{"compound": "cubic ScPtCuSn", "space_group": "F-43m", "method": "r²SCAN", "unscreened intraband plasma energy [eV]": 3.88, "lowest-energy plasmon [eV]": 13.96, "plasmonic FOM (−Re ε/Im ε) at 633 nm": 0.50, "solar absorptance αs (opaque) [%]": 45, "visible light transmittance of a 10 nm film [%]": 28, "⟨ε2^inter⟩ (800–2500 nm)": 19}
{"compound": "monoclinic Pd2AuF8", "space_group": "C2/m", "method": "r²SCAN", "occupation n_4d per Pd atom": 8.0, "Pd 4d-band center vs. VBM (occupied states) [eV]": -2.95, "occupation n_5d per Au atom": 9.0, "Au 5d-band center vs. VBM (occupied states) [eV]": -2.55, "occupation n_2p per F atom": 5.5, "F 2p-band center vs. VBM (occupied states) [eV]": -4.10}
{"compound": "monoclinic Ta3VIr4", "space_group": "P2/m", "method": "r²SCAN", "unscreened intraband plasma energy [eV]": 6.04, "minimum unscreened ħω_p over polarizations [eV]": 4.57, "lowest-energy plasmon [eV]": 14.39, "solar absorptance αs (opaque) [%]": 39, "visible light transmittance of a 10 nm film [%]": 17, "width of the energy range where the principal components of Re ε differ in sign [eV]": 0.00}
{"compound": "Na2Ca2(CO3)3", "space_group": "Amm2", "method": "r²SCAN+rVV10", "magnetization M [μB/atom]": 0.00}